DFT results

DFT-r2SCAN predicts that the 119Sn Mössbauer resonance in CaNi5Sn in Pnma has an isomer shift against CaSnO3 or SnO2 (Sn) of 1.54 mm/s, a quadrupole splitting (Sn) of 0.62 mm/s, a field gradient Vzz (Sn) of -6.81 ×10²¹ V/m² and a field gradient's asymmetry (Sn) of 0.80.

r2SCAN+rVV10 gives the 119Sn Mössbauer spectrum of La3SnS2 in Immm an isomer shift against CaSnO3 or SnO2 (Sn) of 2.04 mm/s, a quadrupole splitting (Sn) of -0.35 mm/s, a field gradient Vzz (Sn) of 4.25 ×10²¹ V/m² and a field gradient's asymmetry (Sn) of 0.05.

DFT-r2SCAN predicts that the 119Sn Mössbauer resonance in YCo4Sn12 in Im-3 has an isomer shift against CaSnO3 or SnO2 (Sn) of 2.24 mm/s, a quadrupole splitting (Sn) of 1.78 mm/s and a field gradient Vzz (Sn) of -21.2 ×10²¹ V/m².

DFT-r2SCAN predicts that the 119Sn Mössbauer resonance in NiSnSe4 in Imma has an isomer shift against CaSnO3 or SnO2 (Sn) of 1.47 mm/s, a quadrupole splitting (Sn) of 0.20 mm/s, a field gradient Vzz (Sn) of -2.38 ×10²¹ V/m² and a field gradient's asymmetry (Sn) of 0.25.

DFT-r2SCAN gives the 119Sn Mössbauer resonance in EuAg2SnS4 in I222 an isomer shift against CaSnO3 or SnO2 (Sn) of 1.39 mm/s, a quadrupole splitting (Sn) of -0.05 mm/s, a field gradient Vzz (Sn) of 0.62 ×10²¹ V/m² and a field gradient's asymmetry (Sn) of 0.16.

DFT-r2SCAN predicts that the 119Sn Mössbauer resonance in Ag8Ga6Sn in R-3 has an isomer shift against CaSnO3 or SnO2 (Sn) of 2.96 mm/s, a quadrupole splitting (Sn) of 0.98 mm/s, a field gradient Vzz (Sn) of -11.9 ×10²¹ V/m² and a field gradient's asymmetry (Sn) of 0.00.